Simulation summary

Compound, Symmetry, System, Theory, Remark, Result
BaSb₂B₂O₇, #155, point defect Sb_Ba, r2SCAN with HSE06 band edges, further charges may be stable, ε(+/0) − Ev 2.34 eV; Ec − ε(+/0) 1.24 eV
AgAlTeSe, I212121, Si on Al's site, DD-RSH-CAM, further charges may be stable, ε(+/−) − Ev 2.07 eV; Ec − ε(+/−) 0.44 eV
DyPSe₃S, #2, point defect Mg_Dy, HSE06 hybrid DFT, 4f levels left out, ε(0/−) − Ev 0.66 eV; Ec − ε(0/−) 1.46 eV
β-trisilicon tetranitride, -, B_Si–P_Si pair, r2SCAN meta-GGA, some electrons of B_Si–P_Si(-4) may be the host's own; B_Si–P_Si(-4) may not be converged, ε(2−/4−) − Ev 4.96 eV
potassium monouranate, #139, point defect Uᵢ, HSE06 hybrid DFT, further charges may be stable, ε(2+/0) − Ev 2.30 eV; Ec − ε(2+/0) 1.62 eV
CdZnSe2, P3m1, In on Cd's site, r2SCAN+rVV10 with HSE06 band edges, -, ε(+/0) − Ev 1.74 eV; Ec − ε(+/0) 0.02 eV
molybdenite (moly disulfide), #194, point defect Ti_Mo, HSE06 hybrid DFT, -, ε(0/−) − Ev 0.17 eV; Ec − ε(0/−) 1.26 eV; ε(−/2−) − Ev 0.61 eV; Ec − ε(−/2−) 0.82 eV
zircon-type ZrSiO₄, -, point defect Hᵢ, PBE0, -, ε(+/−) − Ev 5.12 eV
2H-tungsten(IV) selenide, -, point defect Fᵢ, DD-RSH-CAM, -, ε(0/−) − Ev 0.09 eV; Ec − ε(0/−) 1.43 eV
monoclinic hafnium(IV) oxide, #14, N_O–Sc_Hf pair, HSE06 hybrid DFT, N_O–Sc_Hf(+3) has rearranged away from the named sites, ε(3+/2+) − Ev 1.50 eV; Ec − ε(3+/2+) 4.19 eV
amorphous Zr–O (33.3 at.% Zr and 66.7 at.% O), -, "point defect Naᵢ, site average", r2SCAN meta-GGA, the same calculation in HSE06 failed its lab check; a learned potential made the glass, ε(+/0) − Ev 3.70 eV
barium tin sulfide BaSnS₃, #62, point defect Hᵢ, HSE06 hybrid DFT, further charges may be stable, ε(+/0) − Ev 1.65 eV; Ec − ε(+/0) 0.04 eV